Simulation summary

With Boltzmann equation in r2SCAN, with Mg's mass set to 6, we obtain for T2-Al2C2Mg (temperature: 300, grain: 20, mass of: Mg, mass: 6.0) a coherence fraction κC/(κP + κC) at room temperature from r2SCAN BTE calculations with one element's mass modified of 1.94 %, a four-phonon contribution to the total scattering rate of heat-carrying phonons at room temperature with one element's mass modified (BTE, r2SCAN) of 5.1 %, a Λ50 at room temperature (phonon BTE, r2SCAN, mass of one element changed) of 35.5 nm, a κph,a (300 K, r2SCAN BTE, modified mass for one atomic species) of 24.70 W m⁻¹ K⁻¹, a κL along b at room temperature (r2SCAN, phonon BTE, modified mass for one element) of 24.70 W m⁻¹ K⁻¹ and a lattice thermal conductivity along the c axis at room temperature (BTE, r2SCAN, one element's mass modified) of 16.86 W m⁻¹ K⁻¹.

With Boltzmann equation in r2SCAN, with Al's mass set to 69.7, we obtain for Al2BeTe4 (I-4, #82) (temperature: 300, mass of: Al, mass: 69.7) a coherence fraction κC/(κP + κC) at room temperature from r2SCAN BTE calculations with one element's mass modified of 0.56 %, a four-phonon contribution to the total scattering rate of heat-carrying phonons at room temperature with one element's mass modified (BTE, r2SCAN) of 6.8 %, a Λ50 at room temperature (phonon BTE, r2SCAN, mass of one element changed) of 108.5 nm, a κph,a (300 K, r2SCAN BTE, modified mass for one atomic species) of 8.13 W m⁻¹ K⁻¹, a κL along b at room temperature (r2SCAN, phonon BTE, modified mass for one element) of 8.13 W m⁻¹ K⁻¹ and a lattice thermal conductivity along the c axis at room temperature (BTE, r2SCAN, one element's mass modified) of 8.37 W m⁻¹ K⁻¹.

With Boltzmann equation in r2SCAN, with Be's mass set to 28, we obtain for phenacite (Be2O4Si) (temperature: 300, mass of: Be, mass: 28.0) a coherence fraction κC/(κP + κC) at room temperature from r2SCAN BTE calculations with one element's mass modified of 3.04 %, a four-phonon contribution to the total scattering rate of heat-carrying phonons at room temperature with one element's mass modified (BTE, r2SCAN) of 2.7 %, a Λ50 at room temperature (phonon BTE, r2SCAN, mass of one element changed) of 140.9 nm, a κph,a (300 K, r2SCAN BTE, modified mass for one atomic species) of 36.72 W m⁻¹ K⁻¹, a κL along b at room temperature (r2SCAN, phonon BTE, modified mass for one element) of 36.72 W m⁻¹ K⁻¹ and a lattice thermal conductivity along the c axis at room temperature (BTE, r2SCAN, one element's mass modified) of 64.79 W m⁻¹ K⁻¹.